Calculated properties

At the DFT-HSE06 level, Sn2Ge3Se6 in C2 shows a unit cell volume (Z = 2) of 581.2 Å³. At the DFT-r2SCAN level, Sr2LaCu3O6 in P4/mmm shows a unit cell volume (12 atoms) of 172.1 Å³.